{"formula": "FrInS2", "sg": "No. 15", "xc": "DFT (r2SCAN)", "unit-cell volume (Z = 4) [Å³]": 581.2, "volume per atom [Å³]": 36.32}
{"formula": "lunar caustic", "sg": "No. 167", "xc": "DFT (LDA)", "unit-cell volume (hexagonal axes) [Å³]": 356.3, "number of formula units Z": 6}
{"formula": "V7Pt", "sg": "No. 229", "xc": "DFT (PBEsol)", "unit-cell volume [Å³]": 209.2, "number of atoms in the cell": 16}
{"formula": "SrHfPd2", "sg": "No. 123", "xc": "optB86b-vdW", "unit-cell volume (4 atoms) [Å³]": 85.39}
{"formula": "C28F14O6", "sg": "No. 14", "xc": "SevenNet-0+D3(BJ) (machine-learned potential)", "unit-cell volume (Z = 2) [Å³]": 1288}
{"formula": "CuGaSSe", "sg": "No. 24", "xc": "DFT (PBEsol)", "unit-cell volume [Å³]": 321.4, "number of atoms in the cell": 16}
{"formula": "YMgRu3Zn", "sg": "No. 160", "xc": "DFT (r2SCAN)", "unit-cell volume (hexagonal axes) [Å³]": 303.8, "number of atoms in the cell": 18}
{"formula": "V4GePN2", "sg": "No. 187", "xc": "DFT (PBEsol)", "unit-cell volume (8 atoms) [Å³]": 88.22, "volume per atom [Å³]": 11.03}
{"formula": "LaPtCuGa5", "sg": "No. 44", "xc": "DFT (r2SCAN)", "unit-cell volume (16 atoms) [Å³]": 289.0}
{"formula": "Pb3CdSe2Te2", "sg": "No. 160", "xc": "hybrid DFT (HSE06)", "unit-cell volume (hexagonal axes, Z = 3) [Å³]": 948.6}
{"formula": "molybdenum(II) oxide", "sg": "No. 76", "xc": "DFT (r2SCAN)", "unit-cell volume [Å³]": 380.5, "number of atoms in the cell": 32}
{"formula": "YbCu2", "sg": "Fd-3m", "xc": "r²SCAN-L", "unit-cell volume (Z = 8) [Å³]": 390.6}
{"formula": "In4AsN3", "sg": "No. 215", "xc": "GFN1-xTB (tight binding)", "unit-cell volume (8 atoms) [Å³]": 155.4}
{"formula": "Ge2BiSb3Te8", "sg": "No. 6", "xc": "r²SCAN+rVV10", "unit-cell volume (14 atoms) [Å³]": 441.7}
{"formula": "BaNiO3-type barium titanium selenide", "xc": "DFT (LDA)", "unit-cell volume (10 atoms) [Å³]": 239.1}
{"formula": "pyrochlore cadmium niobate", "xc": "DFT (r2SCAN)", "unit-cell volume (88 atoms) [Å³]": 1122}
{"formula": "rocksalt aluminum monophosphide", "sg": "No. 225", "xc": "DFT (r2SCAN)", "unit-cell volume [Å³]": 128.5, "number of atoms in the cell": 8, "volume per atom [Å³]": 16.06}
{"formula": "Zr6C5N", "sg": "No. 164", "xc": "DFT (r2SCAN)", "unit-cell volume [Å³]": 155.3, "number of atoms in the cell": 12, "volume per atom [Å³]": 12.94}
{"formula": "ScInSi2O7", "sg": "No. 74", "xc": "DFT (r2SCAN)", "unit-cell volume [Å³]": 412.2, "number of formula units Z": 4, "volume per atom [Å³]": 9.368}
{"formula": "PtSbS", "sg": "P213", "xc": "DFT (PBEsol)", "unit-cell volume (Z = 4) [Å³]": 235.9, "volume per atom [Å³]": 19.66}
{"formula": "L10 VRh", "xc": "DFT (r2SCAN)", "unit-cell volume [Å³]": 26.90, "number of atoms in the cell": 2}
{"formula": "Zr2ZnAl3", "sg": "R-3m", "xc": "GAM", "unit-cell volume (hexagonal axes, Z = 3) [Å³]": 310.0}
{"formula": "C11H9BrO4", "sg": "No. 4", "xc": "r²SCAN+rVV10", "unit-cell volume (Z = 2) [Å³]": 492.0, "volume per atom [Å³]": 9.840}
{"formula": "AlBiO2Te", "sg": "No. 107", "xc": "MACE-MPA-0 (machine-learned potential)", "unit-cell volume [Å³]": 187.2, "number of formula units Z": 2}
{"formula": "Heusler TiRu2Sn", "sg": "No. 225", "xc": "r²SCAN+SOC", "unit-cell volume (16 atoms) [Å³]": 244.4}
{"formula": "LuY5Bi6", "sg": "No. 12", "xc": "DFT (PBEsol)", "unit-cell volume (Z = 2) [Å³]": 722.1}
{"formula": "Te4Sb3AsBr4", "sg": "No. 8", "xc": "rVV10", "unit-cell volume [Å³]": 801.7, "number of atoms in the cell": 24}
{"formula": "caesium silver antimony chloride double perovskite", "xc": "DFT (r2SCAN)", "unit-cell volume [Å³]": 1229, "number of formula units Z": 4}
{"formula": "Pb2MgSSe2", "sg": "No. 44", "xc": "HSEsol+SOC", "unit-cell volume [Å³]": 296.1, "number of atoms in the cell": 12}
{"formula": "Ni2CuSn", "sg": "Fm-3m", "xc": "DFT (PBE)", "unit-cell volume [Å³]": 215.3, "number of atoms in the cell": 16}
{"formula": "CaCdF2Cl2", "sg": "P2/m", "xc": "HSE06+D3(BJ)", "remark": "doubtful: this method may have relaxed the cell to another structure than the given one", "unit-cell volume (12 atoms) [Å³]": 237.0}
{"formula": "Ag3Al4", "sg": "R3m", "xc": "DFT (r2SCAN)", "unit-cell volume (hexagonal axes, Z = 3) [Å³]": 345.2}